Calculated properties

compound	space group	method	result
TaMo5	Cmmm	DFT (r2SCAN)	unscreened Drude plasma energy 7.06 eV; minimum unscreened plasma energy over polarizations 6.97 eV; lowest plasmon frequency 11.07 eV; quasi-static Q_LSPR (−ε1/ε2) at 633 nm 0.03; αs (opaque sample) 34 %; visible light transmittance of a 10 nm film 15 %
Cu5Ni5Zn2	C2/m, No. 12	DFT (r2SCAN)	unscreened Drude plasma energy 4.70 eV; minimum unscreened plasma energy over polarizations 3.75 eV; lowest plasmon frequency 10.82 eV; quasi-static Q_LSPR (−ε1/ε2) at 633 nm 0.44; αs (opaque sample) 34 %; visible light transmittance of a 10 nm film 25 %
Cu3GaSr	Imma, No. 74	DFT (r2SCAN)	unscreened Drude plasma energy 3.53 eV; minimum unscreened plasma energy over polarizations 3.23 eV; lowest plasmon frequency 11.53 eV; quasi-static Q_LSPR (−ε1/ε2) at 633 nm 1.1; αs (opaque sample) 31 %; visible light transmittance of a 10 nm film 38 %
HfWZn4	F-43m	DFT (r2SCAN)	unscreened Drude plasma energy 2.70 eV; lowest plasmon frequency 16.70 eV; αs (opaque sample) 47 %; visible light transmittance of a 10 nm film 25 %; mean interband ε″ (800–2500 nm) 42